We ran DFT (PBEsol) on Li3TaTe4 (P-43m) and found that its conventional cell volume (Z = 1) is 277.6 Å³ and its volume per atom is 34.70 Å³.

We ran MS-B86bl on AlY2Sc (P4/mmm) and found that its conventional cell volume (Z = 1) is 107.6 Å³ and its volume per atom is 26.90 Å³.

When Hf2ZnIn (P4/mmm) is calculated with r2SCAN meta-GGA, the conventional cell volume (Z = 1) is 78.01 Å³ and the volume per atom is 19.50 Å³.

We ran PBE+D3(BJ) on bulk Janus 3R-MoSSe and found that its conventional cell volume (hexagonal axes) is 165.5 Å³ and its number of formula units Z is 3.

When HfSeTe (P3m1) is calculated with HSE06+D3(BJ), the conventional cell volume is 78.07 Å³ and the number of atoms in the cell is 3.

When A15 Nb3Al is calculated with DFT (PBE), the conventional cell volume (Z = 2) is 140.2 Å³.

When SrO4 (C2/c) is calculated with vdW-DF2, the conventional cell volume (Z = 4) is 266.2 Å³.

When Fe2Pt3Ni (P4/mmm) is calculated with r2SCAN meta-GGA, the conventional cell volume (6 atoms) is 81.90 Å³ and the volume per atom is 13.65 Å³.